Computed values

crystal	symmetry	theory	remark	result
Pd₂ZrMg	No. 119	EAM (force field)	-	volume of the conventional unit cell (Z = 8) 591.9 Å³
Au₆YSi₂	No. 123	r²SCAN	-	volume of the conventional unit cell (Z = 1) 162.5 Å³; volume per atom 18.05 Å³
LiTa4O8	Cm	r²SCAN	-	cell volume V 931.3 Å³; number of atoms in the cell 78
CuAlP2S6	C2	r2SCAN+rVV10	-	unit cell volume (Z = 2) 383.2 Å³
GaAl3SbAs3	R3m	GFN1-xTB (tight binding)	-	unit-cell volume (hexagonal axes) 558.5 Å³; number of formula units Z 3
MgCa₂Si₂Se₇	No. 113	r²SCAN	-	cell volume V (24 atoms) 657.0 Å³
CuPd₂	No. 194	r²SCAN	-	conventional cell volume (6 atoms) 83.64 Å³
C₁₃H₁₀N₄O	No. 2	r2SCAN+rVV10	-	unit-cell volume (Z = 2) 515.8 Å³; volume per atom 9.210 Å³
MnNiRbS₃	No. 11	r²SCAN	-	volume of the conventional unit cell (12 atoms) 273.0 Å³
high-temperature Ru₂Ge₃	-	GGA-PBE	-	cell volume (20 atoms) 317.6 Å³; volume per atom 15.88 Å³
TaFe2	Fd-3m	optB88-vdW	-	conventional cell volume (24 atoms) 310.9 Å³; volume per atom 12.95 Å³
Co4Hf3Ga	Im-3m	r²SCAN	-	unit-cell volume (Z = 2) 236.9 Å³
A15 IrCr₃	-	r²SCAN	-	conventional cell volume 104.9 Å³; number of atoms in the cell 8; volume per atom 13.11 Å³
Sn₃HfS₃Se₅	No. 6	PBE+D3(BJ)	-	volume of the unit cell (12 atoms) 292.5 Å³
LuTi2Al4	I4/mmm	r2SCAN+SOC	-	conventional cell volume 249.6 Å³; number of formula units Z 2; volume per atom 17.83 Å³
WNb₂Ti₄Sb	No. 139	r²SCAN	-	volume of the conventional unit cell 276.5 Å³; number of formula units Z 2
TaVTiC₃	No. 44	GGA-PBEsol	-	volume of the conventional unit cell 118.9 Å³; number of atoms in the cell 12
Pd₄Sr₂As₃	No. 119	GGA-PBEsol	-	cell volume V 365.6 Å³; number of formula units Z 2
BaLiAs	No. 187	r2SCAN+rVV10	-	cell volume (Z = 1) 80.46 Å³
FeCu₂BaS₄	No. 121	r²SCAN	-	unit cell volume 335.4 Å³; number of atoms in the cell 16
CrAgO₄	No. 15	r2SCAN+U	-	unit-cell volume (Z = 4) 389.8 Å³
chalcopyrite CuGaTe2	I-42d	r²SCAN	-	volume of the unit cell (16 atoms) 437.0 Å³
La₅As₄Bi	No. 139	r²SCAN	-	cell volume V (Z = 2) 623.7 Å³
Pb₂STe	No. 26	vdW-DF3-opt2	doubtful: it relaxed to a cell whose proportions differ from the given one's by over 8%	conventional cell volume 293.7 Å³; number of formula units Z 2